According to r2SCAN, Pt4Cu7 (P-1) has a Fermi-level density of states g(EF) in the presence of SOC of 0.47 per eV per atom and an atomisation energy per atom including spin-orbit effects of 4.47 eV atom⁻¹.

According to r2SCAN+rVV10, a SrCa2SnTe4(111) slab (P2/m, no. 10) (SrCa2SnTe4-terminated, with SrCa2SnTe4 beneath, from the bulk band edges) has a surface electron affinity of 2.57 eV.

At the r2SCAN+rVV10 level, CdGa2Br2Cl2 (C2/m, no. 12) shows a distance to the convex hull of 115 meV atom⁻¹, a cohesion energy of 2.73 eV atom⁻¹ and a crystal density of 4.14 g/cm3.

At the B3LYP level, otavite (cadmium carbonate) (R-3c, no. 167) shows a calculated direct gap Eg^dir of 5.71 eV.